Computed values

BiCuIrO₆ (space group Pc) / HSE06 / sizes of the largest moments within atomic spheres (Ir): 0.83 μB / sizes of the largest moments within atomic spheres (Cu): 0.79 μB / sizes of the largest moments within atomic spheres (O): 0.20 μB
NbIrCuIn (space group F-43m) / r2SCAN / electrons per atom (filled shells, Nb 4d): 4.3 / band centre from the valence band top (filled shells, Nb 4d): -2.68 eV / electrons per atom (filled shells, Ir 5d): 8.0 / band centre from the valence band top (filled shells, Ir 5d): -3.07 eV / electrons per atom (filled shells, Cu 3d): 9.7 / band centre from the valence band top (filled shells, Cu 3d): -3.01 eV